Simulation summary

* Bi1 O6 Rh1 Te1 [P-31c]: r²SCAN + spin-orbit coupling (remark: The undoped crystal's own electrons and holes change the coefficient by 10 μV/K or more up to 10¹⁸ per cm³ at 900 K, and the second set's often at heavier doping and lower temperature too. Those values hang on the gap, and on giving electrons and holes the same relaxation time. r2SCAN usually makes a gap too narrow. HSE06 gives these bands a gap of 2.36 eV) intrinsic electrical conductivity divided by the relaxation time at 600 K 0.00011 ×10¹⁸ per Ω m s, intrinsic electrical conductivity divided by the relaxation time at 900 K 0.0092 ×10¹⁸ per Ω m s